r2SCAN gives orthorhombic Yb3GeO (#62) a n(Yb 5d) per atom summed over filled states of 1.4, a DOS-weighted average of E − E_F over occupied Yb 5d states of -3.59 eV, a n(Yb 4f) per atom summed over filled states of 13.8, a DOS-weighted average of E − E_F over occupied Yb 4f states of -0.32 eV, a n(Ge 4s) per atom summed over filled states of 1.1 and a DOS-weighted average of E − E_F over occupied Ge 4s states of -8.60 eV.